Formula; Symmetry; Method; Site magnetic moment (max.) [Bohr magnetons]; μ_0M_s [T]; Ferromagnetic stabilization energy relative to the lowest competing magnetic order [meV per magnetic atom]
RbK3Os2O6; P-3; DFT (r2SCAN); 0.70; 0.00; -1